Simulation summary

[r2SCAN] IrHo₂Ge (Amm2, No. 38): E_form = -0.98 eV/atom
[TM] HgPbBeSe₃ (Cm, No. 8) (remark: doubtful: it includes the strain energy of another functional's geometry): E_form = -0.32 eV/atom